Computed values

SrAl₂TiO₆ (P4/mmm, no. 123) was studied in CHGNet 0.3.0 (machine-learned potential), where its cell volume V equals 101.1 Å³, its number of formula units Z equals 1 and its volume per atom equals 10.11 Å³. Within r2SCAN, TiSi₂O₆ (C2, no. 5) is found to have a cell volume V of 257.2 Å³ and a number of atoms in the cell of 18. VMnB₄ (Pmmm, no. 47) was studied in PET-OMat-S (machine-learned potential), where its unit cell volume (6 atoms) equals 46.34 Å³. Within MACE-MPA-0 (machine-learned potential), TaZnGaAl (I-4m2) is found to have a volume of the unit cell (8 atoms) of 123.1 Å³ and a volume per atom of 15.39 Å³. Within SOGGA11, ordered In₀.₆Al₀.₄As₀.₄Sb₀.₆ (R3m, no. 160) is found to have a cell volume V (hexagonal axes, 30 atoms) of 903.5 Å³. zincblende tin telluride was studied in LDA, where its unit cell volume (8 atoms) equals 345.6 Å³ and its volume per atom equals 43.20 Å³. BiSeBr (bismuth selenobromide) (P2₁/m, no. 11) was studied in r²SCAN+D4, where its unit cell volume equals 193.9 Å³, its number of atoms in the cell equals 6 and its volume per atom equals 32.31 Å³. Within r2SCAN, ordered Ga₀.₂₅Al₀.₇₅P₀.₂₅Sb₀.₇₅ (Pm, no. 6) is found to have a volume of the unit cell of 215.0 Å³ and a number of atoms in the cell of 8. KCdBiBr₆ (P312, no. 149) was studied in LDA, where its cell volume (Z = 1) equals 294.6 Å³ and its volume per atom equals 32.74 Å³. Within PBEsol, ZrMn₆Ge₆ (P6/mmm, no. 191) is found to have a volume of the conventional unit cell of 176.7 Å³ and a number of atoms in the cell of 13. ZnHgSeTe (R3m) was studied in SevenNet-0 (machine-learned potential), where its unit cell volume (hexagonal axes, 12 atoms) equals 359.6 Å³. KLiCdO2 (P3m1) was studied in r2SCAN, where its unit-cell volume equals 72.99 Å³, its number of atoms in the cell equals 5 and its volume per atom equals 14.60 Å³. Within r2SCAN, Ag2PbGeF8 (P2/m) is found to have a unit cell volume (Z = 1) of 176.3 Å³. RuRhAl₂ (Fm3̄m, no. 225) was studied in MS2, where its conventional cell volume equals 211.9 Å³ and its number of formula units Z equals 4. Na6OSI2 (Fm-3m) was studied in PBEsol, where its conventional cell volume equals 968.0 Å³ and its number of atoms in the cell equals 40. Within PBEsol, Ba2Cd2As2O (I4/mmm) is found to have a volume of the conventional unit cell (14 atoms) of 350.0 Å³ and a volume per atom of 25.00 Å³. BaB6 (Pm-3m) was studied in r2SCAN, where its volume of the unit cell equals 77.72 Å³ and its number of atoms in the cell equals 7. BaGe₂P₂ (P4₂mc, no. 105) was studied in r2SCAN, where its unit cell volume equals 501.0 Å³ and its number of formula units Z equals 4. Hg2ZnS2Se (P3m1) was studied in PW91, where its cell volume equals 154.6 Å³ and its number of formula units Z equals 1. Within r2SCAN, Mg₄Co (Ibam, no. 72) is found to have a conventional cell volume of 389.4 Å³ and a number of formula units Z of 4. Rh₅Sn (R32, no. 155) was studied in MACE-MPA-0 (machine-learned potential), where its unit cell volume (hexagonal axes, 18 atoms) equals 266.9 Å³. Within r2SCAN, Ti₂Ni₄Cu₃ (P3̄m1, no. 164) is found to have a cell volume V of 106.3 Å³ and a number of formula units Z of 1. Li3VS4 (I-42m) was studied in r²SCAN+rVV10, where its unit cell volume equals 323.2 Å³, its number of formula units Z equals 2 and its volume per atom equals 20.20 Å³. BaWN₃ (C2/m, no. 12) was studied in PBEsol, where its unit-cell volume (Z = 4) equals 331.3 Å³.